Calculated properties

Compound	Space group	Method	Remark	Result
orthorhombic Ta₆Mo₅Pd	Immm	r2SCAN	-	L* value 82; a* 0.00; b* 4; CIELAB chroma C* 4
Ca5Y3Se8	R-3m	r2SCAN+rVV10	-	electronic DOS at the Fermi energy 0.33 per eV per atom
trigonal MgAl₂Ge₂	P3̄m1	optB86b-vdW	-	ρ 3.75 g/cm3; formation energy ΔEcp relative to the most competing phases -30 meV/atom; D(EF) 0.19 per eV per atom
WNi3In2	P4/mmm	r2SCAN	without LO-TO splitting	top zone-centre optical mode 215 1/cm